Computed values

compound	symmetry	functional	result
RbNaBiF6	P-31c	r²SCAN shifted to the HSE06 gap	α_direct at λ = 589 nm 0.00 per μm
PtIn6Ge2O9	No. 225	r²SCAN shifted to the HSE06 gap	α_direct at λ = 589 nm 0.00 per μm; ideal solar conversion efficiency of a 0.5 micron thick PV cell without phonon-assisted absorption 9.2 %
Cs2PdCdH6	No. 225	r²SCAN shifted to the HSE06 gap	α_direct at λ = 589 nm 12 per μm; ideal solar conversion efficiency of a 0.5 micron thick PV cell without phonon-assisted absorption 23.1 %
K2LiEuCl6	Fm-3m	r²SCAN+rVV10 shifted to the HSE06 gap	α_direct at λ = 589 nm 0.00 per μm; ideal solar conversion efficiency of a 0.5 micron thick PV cell without phonon-assisted absorption 11.4 %
NaAg3S2	No. 227	r²SCAN shifted to the HSE06 gap	α_direct at λ = 589 nm 0.12 per μm; ideal solar conversion efficiency of a 0.5 micron thick PV cell without phonon-assisted absorption 12.8 %
ThIrSb	No. 216	r²SCAN+rVV10 shifted to the HSE06 gap	α_direct at λ = 589 nm 37 per μm; ideal solar conversion efficiency of a 0.5 micron thick PV cell without phonon-assisted absorption 29.9 %
half-Heusler ScPtSb	F-43m	r²SCAN shifted to the HSE06 gap	α_direct at λ = 589 nm 19 per μm; ideal solar conversion efficiency of a 0.5 micron thick PV cell without phonon-assisted absorption 20.9 %
Ra2AcOsO6	No. 225	r²SCAN shifted to the HSE06 gap	α_direct at λ = 589 nm 0.00 per μm; ideal solar conversion efficiency of a 0.5 micron thick PV cell without phonon-assisted absorption 5.1 %
LiZnSb	F-43m	r²SCAN shifted to the HSE06 gap	α_direct at λ = 589 nm 7.9 per μm; ideal solar conversion efficiency of a 0.5 micron thick PV cell without phonon-assisted absorption 24.8 %
Rb2AgFeBr6	No. 225	r²SCAN+U+rVV10 shifted to the HSE06 gap	α_direct at λ = 589 nm 0.49 per μm; ideal solar conversion efficiency of a 0.5 micron thick PV cell without phonon-assisted absorption 14.1 %